DFT results

formula, symmetry, method, result
rocksalt SrTe, -, SCAN, unit-cell volume 301.2 Å³; number of formula units Z 4
Al2CuAgTe4, I-4, PET-OMAD-S (machine-learned potential), conventional cell volume 455.4 Å³; number of atoms in the cell 16
VScO4, P3112, r²SCAN, cell volume V (Z = 3) 262.1 Å³
Au3Cu2Ba, P6/mmm, r²SCAN, cell volume V 120.0 Å³; number of atoms in the cell 6
γ-InSe, R3m, r²SCAN, unit-cell volume (hexagonal axes) 369.4 Å³; number of atoms in the cell 12
Fe3C2, Pnma, GGA-PBE, unit cell volume (20 atoms) 167.7 Å³
ZnFe3N, R-3m, r²SCAN, volume of the conventional unit cell (hexagonal axes) 166.8 Å³; number of formula units Z 3
NiAs-type MgS, -, WC, unit cell volume 71.60 Å³; number of atoms in the cell 4
MnK2Br4, P21/m, r²SCAN+U+rVV10, volume of the unit cell (14 atoms) 464.0 Å³
chalcanthite (CuSO4·5H2O), -, LDA, unit cell volume (42 atoms) 332.2 Å³; volume per atom 7.910 Å³
NiMg2Nd, Cmcm, r²SCAN, unit cell volume 359.4 Å³; number of formula units Z 4
Ge2SbGaTe5, P3m1, rev-vdW-DF2, cell volume (Z = 1) 255.5 Å³